DFT results

hexagonal close-packed Ru by vdW-DF3-opt2 → cell volume V 27.10 Å³, number of atoms in the cell 2
Y₄CGe₂ [I4/mmm, No. 139] by GGA-PBEsol → cell volume V 323.3 Å³, number of atoms in the cell 14, volume per atom 23.10 Å³
Ba₂GaAsP [Pmmn, No. 59] by GGA-PBEsol → cell volume V (Z = 2) 295.0 Å³
Rb₂SnCl₆ [Fm-3m, No. 225] by MACE-MPA-0+D3(BJ) (machine-learned potential) → cell volume V (Z = 4) 1033 Å³
MoP₂ [Cmc2₁, No. 36] by r²SCAN → cell volume V 177.1 Å³, number of formula units Z 4
Ba₄Tl₃InP₄ [Cm, No. 8] by r²SCAN → cell volume V 773.9 Å³, number of formula units Z 2
TeSe₂ [R-3m, No. 166] by HSE06+D3 → cell volume V (hexagonal axes, 9 atoms) 253.4 Å³
MgHg4S4Se [R3m] by BEEF-vdW → cell volume V (hexagonal axes, 30 atoms) 830.7 Å³, volume per atom 27.69 Å³
Sr₂PtGa [R3m, No. 160] by r²SCAN+rVV10 → cell volume V (hexagonal axes) 399.6 Å³, number of atoms in the cell 12
Mg₆NPAs₂ [Fm-3m, No. 225] by GGA-PBEsol → cell volume V (40 atoms) 717.2 Å³, volume per atom 17.93 Å³
LiFe(AsO4)F [P-1] by r²SCAN+U → cell volume V 184.8 Å³, number of atoms in the cell 16
Sc3Pt8In19 [P63/mmc] by r²SCAN → cell volume V 1291 Å³, number of formula units Z 2
Co₅RuGa₆ [Cmmm, No. 65] by r²SCAN → cell volume V 286.8 Å³, number of formula units Z 2, volume per atom 11.95 Å³
infinite-layer SrCuO2 [P4/mmm] by r²SCAN → cell volume V 52.64 Å³, number of formula units Z 1
AlInSb₂ [P-4m2, No. 115] by LDA → cell volume V 122.4 Å³, number of formula units Z 1
Ti2HfC [P63/mmc] by HSE → cell volume V 122.0 Å³, number of formula units Z 2, volume per atom 15.25 Å³
beta-NaS by r²SCAN → cell volume V (8 atoms) 175.8 Å³
rhombohedral Bi by BEEF-vdW → cell volume V (hexagonal axes, 6 atoms) 233.1 Å³
hcp Y [P6₃/mmc, No. 194] by rVV10 → cell volume V (2 atoms) 65.36 Å³
Sr₂Ag₂O₃ [I4/mmm, No. 139] by r²SCAN → cell volume V 255.2 Å³, number of atoms in the cell 14
Zn₈P₂SeS₃Br₂ [P-4, No. 81] by HSE → cell volume V 354.7 Å³, number of atoms in the cell 16
MgZnI₂ [P6₃/mmc, No. 194] by GGA-PBEsol → cell volume V (8 atoms) 320.1 Å³, volume per atom 40.01 Å³
Ca₃Ag₃AsP₂ [P-62m, No. 189] by LDA → cell volume V 340.8 Å³, number of formula units Z 2
Hf₄CoNi₃Si₄ [Pmm2, No. 25] by HSE → cell volume V 194.8 Å³, number of atoms in the cell 12